DFT results

[r²SCAN] PbGa2O5 in #63: principal EFG component Vzz at the Pb site = 5.64 ×10²¹ V/m², Pb-site field-gradient asymmetry parameter = 0.36, principal EFG component Vzz at the Ga site = 2.82 ×10²¹ V/m², Ga-site field-gradient asymmetry parameter = 0.59, magnitude of CQ(Ga) = 11.7 MHz, position of the highest-frequency peak in the gallium NQR spectrum = 6.16 MHz
[r²SCAN] CaCo2Ga in #194: principal EFG component Vzz at the Ca site = -5.10 ×10²¹ V/m², Ca-site field-gradient asymmetry parameter = 0.00, magnitude of CQ(Ca) = 5.04 MHz, position of the highest-frequency peak in the calcium NQR spectrum = 1.08 MHz, principal EFG component Vzz at the Co site = 1.74 ×10²¹ V/m², Co-site field-gradient asymmetry parameter = 0.00
[r²SCAN] In4GaBi in Immm: principal EFG component Vzz at the Ga site = -4.94 ×10²¹ V/m², Ga-site field-gradient asymmetry parameter = 0.29, magnitude of CQ(Ga) = 20.4 MHz, position of the highest-frequency peak in the gallium NQR spectrum = 10.4 MHz, principal EFG component Vzz at the Bi site = -13.4 ×10²¹ V/m², Bi-site field-gradient asymmetry parameter = 0.46
[r²SCAN] YRh2GeSi in #107: principal EFG component Vzz at the Y site = -3.22 ×10²¹ V/m², Y-site field-gradient asymmetry parameter = 0.00, principal EFG component Vzz at the Rh site = -1.69 ×10²¹ V/m², Rh-site field-gradient asymmetry parameter = 0.52, principal EFG component Vzz at the Ge site = 1.61 ×10²¹ V/m², Ge-site field-gradient asymmetry parameter = 0.00
[r²SCAN] ScAg2Au in #119: principal EFG component Vzz at the Sc site = 0.94 ×10²¹ V/m², Sc-site field-gradient asymmetry parameter = 0.00, magnitude of CQ(Sc) = 4.98 MHz, position of the highest-frequency peak in the scandium NQR spectrum = 1.07 MHz
[r²SCAN] BaAu4 in #139: principal EFG component Vzz at the Ba site = 0.72 ×10²¹ V/m², Ba-site field-gradient asymmetry parameter = 0.00, magnitude of CQ(Ba) = 4.10 MHz, position of the highest-frequency peak in the barium NQR spectrum = 2.05 MHz
[r2SCAN+rVV10] Fr2NaYbAt6 in #225: principal EFG component Vzz at the Fr site = -0.03 ×10²¹ V/m², principal EFG component Vzz at the Na site = 0.09 ×10²¹ V/m², Na-site field-gradient asymmetry parameter = 0.00, magnitude of CQ(Na) = 0.223 MHz, position of the highest-frequency peak in the sodium NQR spectrum = 0.111 MHz, principal EFG component Vzz at the At site = 31.8 ×10²¹ V/m²
[r²SCAN] Nb3Co3N in #227: principal EFG component Vzz at the Nb site = 3.98 ×10²¹ V/m², Nb-site field-gradient asymmetry parameter = 0.43, magnitude of CQ(Nb) = 30.8 MHz, position of the highest-frequency peak in the niobium NQR spectrum = 5.06 MHz, principal EFG component Vzz at the N site = -0.56 ×10²¹ V/m², N-site field-gradient asymmetry parameter = 0.00